formula; space group; case; functional; remark; net magnetic moment μ [Bohr magnetons per atom]
tetragonal Ni6InSi; No. 123; -; r2SCAN meta-GGA; -; 0.0
monoclinic K2AgCu3F12; No. 8; -; r2SCAN meta-GGA; -; 0.0
tetragonal Pt3Ni4Cu; No. 139; under 15 GPa pressure; DFT (PBEsol); doubtful; 0.2
monoclinic Ni3O2(BO3); No. 10; -; r2SCAN+U; -; 0.6